[BLYP] PdFe in No. 123: total magnetization = 2.97 μB per formula unit
[DFT-PBEsol] CuPdNi2 in P2/m (remark: another spin order may be lower): total magnetization = 1.34 μB per formula unit
[r2SCAN+U+rVV10] molybdenum(III) chloride (MoCl3) in No. 193: total magnetization = 0.00 μB per formula unit
[DFT-r2SCAN] aluminium selenite (Al2(SeO3)3) in No. 176: total magnetization = 0.00 μB per formula unit
[DFT-r2SCAN] CoOs2P6 in No. 2: total magnetization = 0.00 μB per formula unit
[r2SCAN+U] La2CoRhO6 in No. 12: total magnetization = 4.0 μB per formula unit
[DFT-r2SCAN] KScHf3N5 in No. 160: total magnetization = 0.00 μB per formula unit
[B3LYP] cubic BaZrO3 in Pm-3m: total magnetization = 0.00 μB per formula unit